At the DFT-r2SCAN level, Na2YIO6 (P21/c) shows a mean Bader basin volume (Na) of 8.3 Å³, a mean Bader basin volume (Y) of 12.3 Å³, a mean Bader basin volume (I) of 8.2 Å³ and a mean Bader basin volume (O) of 14.8 Å³. According to DFT-r2SCAN, TlBi3V2O10 (P1) has a mean Bader basin volume (Tl) of 27.0 Å³, a mean Bader basin volume (Bi) of 19.3 Å³, a mean Bader basin volume (V) of 7.7 Å³ and a mean Bader basin volume (O) of 15.9 Å³. At the r²SCAN+rVV10 level, BaSn2Te3 (Pmc21) shows a mean Bader basin volume (Ba) of 28.3 Å³, a mean Bader basin volume (Sn) of 27.6 Å³ and a mean Bader basin volume (Te) of 42.8 Å³. According to r²SCAN+rVV10, Ba6HgTe3I2 (C2/m) has a mean Bader basin volume (Ba) of 30.9 Å³, a mean Bader basin volume (Hg) of 57.7 Å³, a mean Bader basin volume (Te) of 55.4 Å³ and a mean Bader basin volume (I) of 53.0 Å³. According to DFT-r2SCAN, ordered Hf2Sn0.5Si0.5C (P-6m2) has a mean Bader basin volume (Hf) of 13.3 Å³, a mean Bader basin volume (Sn) of 27.1 Å³, a mean Bader basin volume (Si) of 22.6 Å³ and a mean Bader basin volume (C) of 14.0 Å³. According to DFT-r2SCAN, Ca2BiAlO6 (P21/c) has a mean Bader basin volume (Ca) of 11.3 Å³, a mean Bader basin volume (Bi) of 12.0 Å³, a mean Bader basin volume (Al) of 3.3 Å³ and a mean Bader basin volume (O) of 13.2 Å³. At the DFT-r2SCAN level, Mg2Ni3Si (P63/mmc) shows a mean Bader basin volume (Mg) of 5.5 Å³, a mean Bader basin volume (Ni) of 16.8 Å³ and a mean Bader basin volume (Si) of 16.1 Å³. According to DFT-r2SCAN, Sc2Zn3Ga2 (C2/m) has a mean Bader basin volume (Sc) of 12.4 Å³, a mean Bader basin volume (Zn) of 17.3 Å³ and a mean Bader basin volume (Ga) of 21.0 Å³.